{"compound": "ScZrTe3", "space_group": "C2/m", "method": "r2SCAN+rVV10", "PDOS(EF) of scandium 3d orbitals per eV per atom of Sc": 0.62, "PDOS(EF) of zirconium 4d orbitals per eV per atom of Zr": 1.39, "PDOS(EF) of tellurium 5s orbitals per eV per atom of Te": 0.002, "PDOS(EF) of tellurium 5p orbitals per eV per atom of Te": 0.11}
{"compound": "Sc3RhAl2", "space_group": "P4/mmm, #123", "method": "r2SCAN", "PDOS(EF) of scandium 3d orbitals per eV per atom of Sc": 0.44, "PDOS(EF) of rhodium 4d orbitals per eV per atom of Rh": 0.57, "PDOS(EF) of aluminum 3p orbitals per eV per atom of Al": 0.15}
{"compound": "Sr4ZnFe3O12", "space_group": "Im-3m, #229", "method": "r2SCAN+U", "PDOS(EF) of strontium 4d orbitals per eV per atom of Sr": 0.018, "PDOS(EF) of zinc 3d orbitals per eV per atom of Zn": 0.053, "PDOS(EF) of iron 3d orbitals per eV per atom of Fe": 0.091, "PDOS(EF) of oxygen 2p orbitals per eV per atom of O": 0.42}
{"compound": "CoAl2Si2", "space_group": "C2/m, #12", "method": "r2SCAN", "PDOS(EF) of cobalt 3d orbitals per eV per atom of Co": 0.39, "PDOS(EF) of aluminum 3p orbitals per eV per atom of Al": 0.15, "PDOS(EF) of silicon 3p orbitals per eV per atom of Si": 0.16}
{"compound": "BaCaMgSn2", "space_group": "I-4m2", "method": "r2SCAN", "PDOS(EF) of barium 5d orbitals per eV per atom of Ba": 0.16, "PDOS(EF) of calcium 3d orbitals per eV per atom of Ca": 0.26, "PDOS(EF) of tin 5s orbitals per eV per atom of Sn": 0.015, "PDOS(EF) of tin 5p orbitals per eV per atom of Sn": 0.24}
{"compound": "Y5MgRh4", "space_group": "P4/mmm", "method": "r2SCAN", "PDOS(EF) of yttrium 4d orbitals per eV per atom of Y": 0.49, "PDOS(EF) of rhodium 4d orbitals per eV per atom of Rh": 0.47}
{"compound": "Mg2Pd3Ag", "space_group": "Cmmm, #65", "method": "r2SCAN", "PDOS(EF) of palladium 4d orbitals per eV per atom of Pd": 0.11, "PDOS(EF) of silver 4d orbitals per eV per atom of Ag": 0.047}
{"compound": "Al7C3N3", "space_group": "P63mc, #186", "method": "r2SCAN", "PDOS(EF) of aluminum 3p orbitals per eV per atom of Al": 0.036, "PDOS(EF) of carbon 2p orbitals per eV per atom of C": 0.26, "PDOS(EF) of nitrogen 2p orbitals per eV per atom of N": 0.010}
{"compound": "Ca2NbNi3As4", "space_group": "P-4m2, #115", "method": "r2SCAN", "PDOS(EF) of calcium 3d orbitals per eV per atom of Ca": 0.23, "PDOS(EF) of niobium 4d orbitals per eV per atom of Nb": 1.77, "PDOS(EF) of nickel 3d orbitals per eV per atom of Ni": 0.47, "PDOS(EF) of arsenic 4s orbitals per eV per atom of As": 0.033, "PDOS(EF) of arsenic 4p orbitals per eV per atom of As": 0.22}
{"compound": "ZrTi2Pd4P4", "space_group": "Pm, #6", "method": "r2SCAN", "PDOS(EF) of zirconium 4d orbitals per eV per atom of Zr": 0.18, "PDOS(EF) of titanium 3d orbitals per eV per atom of Ti": 0.42, "PDOS(EF) of palladium 4d orbitals per eV per atom of Pd": 0.080, "PDOS(EF) of phosphorus 3p orbitals per eV per atom of P": 0.073}
{"compound": "TaV2Mo8", "space_group": "C2/m, #12", "method": "r2SCAN", "PDOS(EF) of tantalum 5d orbitals per eV per atom of Ta": 0.38, "PDOS(EF) of vanadium 3d orbitals per eV per atom of V": 0.64, "PDOS(EF) of molybdenum 4d orbitals per eV per atom of Mo": 0.36}
{"compound": "La2IrZn2", "space_group": "C2/m, #12", "method": "r2SCAN", "PDOS(EF) of lanthanum 5d orbitals per eV per atom of La": 0.96, "PDOS(EF) of lanthanum 4f orbitals per eV per atom of La": 0.10, "PDOS(EF) of iridium 5d orbitals per eV per atom of Ir": 0.25, "PDOS(EF) of zinc 3d orbitals per eV per atom of Zn": 0.010}
{"compound": "La2NiNpS5", "space_group": "Cmc21, #36", "method": "r2SCAN", "PDOS(EF) of lanthanum 5d orbitals per eV per atom of La": 0.13, "PDOS(EF) of lanthanum 4f orbitals per eV per atom of La": 0.051, "PDOS(EF) of nickel 3d orbitals per eV per atom of Ni": 1.30, "PDOS(EF) of neptunium 6d orbitals per eV per atom of Np": 0.37, "PDOS(EF) of neptunium 5f orbitals per eV per atom of Np": 0.78, "PDOS(EF) of sulfur 3p orbitals per eV per atom of S": 0.12}
{"compound": "Ti2Ni2Ga", "space_group": "P42/mnm, #136", "method": "r2SCAN", "PDOS(EF) of titanium 3d orbitals per eV per atom of Ti": 0.94, "PDOS(EF) of nickel 3d orbitals per eV per atom of Ni": 0.34, "PDOS(EF) of gallium 4s orbitals per eV per atom of Ga": 0.017, "PDOS(EF) of gallium 4p orbitals per eV per atom of Ga": 0.32}
{"compound": "Sr3Fe2ZrO9", "space_group": "P-3m1, #164", "method": "r2SCAN+U", "PDOS(EF) of strontium 4d orbitals per eV per atom of Sr": 0.001, "PDOS(EF) of iron 3d orbitals per eV per atom of Fe": 0.085, "PDOS(EF) of zirconium 4d orbitals per eV per atom of Zr": 0.012, "PDOS(EF) of oxygen 2p orbitals per eV per atom of O": 0.067}
{"compound": "Ti2Sn", "space_group": "P63/mmc, #194", "method": "r2SCAN", "PDOS(EF) of titanium 3d orbitals per eV per atom of Ti": 0.35, "PDOS(EF) of tin 5s orbitals per eV per atom of Sn": 0.001, "PDOS(EF) of tin 5p orbitals per eV per atom of Sn": 0.023}
{"compound": "Mg2Pd9Te", "space_group": "P4/mmm, #123", "method": "r2SCAN", "PDOS(EF) of palladium 4d orbitals per eV per atom of Pd": 0.91, "PDOS(EF) of tellurium 5s orbitals per eV per atom of Te": 0.022, "PDOS(EF) of tellurium 5p orbitals per eV per atom of Te": 0.56}
{"compound": "La2Rh2Ir3B4", "space_group": "Fmmm, #69", "method": "r2SCAN", "PDOS(EF) of lanthanum 5d orbitals per eV per atom of La": 0.45, "PDOS(EF) of lanthanum 4f orbitals per eV per atom of La": 0.090, "PDOS(EF) of rhodium 4d orbitals per eV per atom of Rh": 0.24, "PDOS(EF) of iridium 5d orbitals per eV per atom of Ir": 0.21, "PDOS(EF) of boron 2p orbitals per eV per atom of B": 0.13}
{"compound": "Pd2Cu4Au5", "space_group": "P-1, #2", "method": "r2SCAN", "PDOS(EF) of palladium 4d orbitals per eV per atom of Pd": 0.29, "PDOS(EF) of copper 3d orbitals per eV per atom of Cu": 0.10, "PDOS(EF) of gold 5d orbitals per eV per atom of Au": 0.081}
{"compound": "RhAl7", "space_group": "Fm-3m, #225", "method": "r2SCAN", "PDOS(EF) of rhodium 4d orbitals per eV per atom of Rh": 0.44, "PDOS(EF) of aluminum 3p orbitals per eV per atom of Al": 0.23}
{"compound": "TaPd5Al2", "space_group": "I4/mmm, #139", "method": "r2SCAN", "PDOS(EF) of tantalum 5d orbitals per eV per atom of Ta": 1.33, "PDOS(EF) of palladium 4d orbitals per eV per atom of Pd": 0.21, "PDOS(EF) of aluminum 3p orbitals per eV per atom of Al": 0.32}
{"compound": "Hf3Ti7Ga3Sb3", "space_group": "P-62m, #189", "method": "r2SCAN", "PDOS(EF) of hafnium 5d orbitals per eV per atom of Hf": 0.51, "PDOS(EF) of titanium 3d orbitals per eV per atom of Ti": 0.85, "PDOS(EF) of gallium 4s orbitals per eV per atom of Ga": 0.004, "PDOS(EF) of gallium 4p orbitals per eV per atom of Ga": 0.070, "PDOS(EF) of antimony 5s orbitals per eV per atom of Sb": 0.003, "PDOS(EF) of antimony 5p orbitals per eV per atom of Sb": 0.049}
{"compound": "SrCo2Al9", "space_group": "P6/mmm, #191", "method": "r2SCAN", "PDOS(EF) of strontium 4d orbitals per eV per atom of Sr": 0.13, "PDOS(EF) of cobalt 3d orbitals per eV per atom of Co": 0.18, "PDOS(EF) of aluminum 3p orbitals per eV per atom of Al": 0.094}
{"compound": "HfAgB", "space_group": "P-3m1, #164", "method": "r2SCAN", "PDOS(EF) of hafnium 5d orbitals per eV per atom of Hf": 0.63, "PDOS(EF) of silver 4d orbitals per eV per atom of Ag": 0.039, "PDOS(EF) of boron 2p orbitals per eV per atom of B": 0.069}
{"compound": "PdCuGa4", "space_group": "I4/mcm, #140", "method": "r2SCAN", "PDOS(EF) of palladium 4d orbitals per eV per atom of Pd": 0.16, "PDOS(EF) of copper 3d orbitals per eV per atom of Cu": 0.13, "PDOS(EF) of gallium 4s orbitals per eV per atom of Ga": 0.085, "PDOS(EF) of gallium 4p orbitals per eV per atom of Ga": 0.35}
{"compound": "MgAg3Au4", "space_group": "I4/mmm", "method": "r2SCAN", "PDOS(EF) of silver 4d orbitals per eV per atom of Ag": 0.039, "PDOS(EF) of gold 5d orbitals per eV per atom of Au": 0.082}
{"compound": "EuNi2B2C", "space_group": "I4/mmm, #139", "method": "r2SCAN", "PDOS(EF) of europium 5d orbitals per eV per atom of Eu": 0.32, "PDOS(EF) of europium 4f orbitals per eV per atom of Eu": 1.37, "PDOS(EF) of nickel 3d orbitals per eV per atom of Ni": 0.63, "PDOS(EF) of boron 2p orbitals per eV per atom of B": 0.17, "PDOS(EF) of carbon 2p orbitals per eV per atom of C": 0.11}
{"compound": "K3Au2", "space_group": "Immm, #71", "method": "r2SCAN", "PDOS(EF) of gold 5d orbitals per eV per atom of Au": 0.014}
{"compound": "TiMnSi", "space_group": "P-62m, #189", "method": "r2SCAN", "PDOS(EF) of titanium 3d orbitals per eV per atom of Ti": 0.63, "PDOS(EF) of manganese 3d orbitals per eV per atom of Mn": 0.42, "PDOS(EF) of silicon 3p orbitals per eV per atom of Si": 0.19}
{"compound": "PdTe2Se4", "space_group": "Cmmm, #65", "method": "r2SCAN+rVV10", "PDOS(EF) of palladium 4d orbitals per eV per atom of Pd": 0.61, "PDOS(EF) of tellurium 5s orbitals per eV per atom of Te": 0.033, "PDOS(EF) of tellurium 5p orbitals per eV per atom of Te": 0.38, "PDOS(EF) of selenium 4p orbitals per eV per atom of Se": 0.44}
{"compound": "BaPtSb2", "space_group": "Cmcm, #63", "method": "r2SCAN+rVV10", "PDOS(EF) of barium 5d orbitals per eV per atom of Ba": 0.19, "PDOS(EF) of platinum 5d orbitals per eV per atom of Pt": 0.24, "PDOS(EF) of antimony 5s orbitals per eV per atom of Sb": 0.047, "PDOS(EF) of antimony 5p orbitals per eV per atom of Sb": 0.33}
{"compound": "Sc6PtGe2Se3", "space_group": "C2/m, #12", "method": "r2SCAN", "PDOS(EF) of scandium 3d orbitals per eV per atom of Sc": 0.67, "PDOS(EF) of platinum 5d orbitals per eV per atom of Pt": 0.14, "PDOS(EF) of germanium 4s orbitals per eV per atom of Ge": 0.002, "PDOS(EF) of germanium 4p orbitals per eV per atom of Ge": 0.13, "PDOS(EF) of selenium 4p orbitals per eV per atom of Se": 0.049}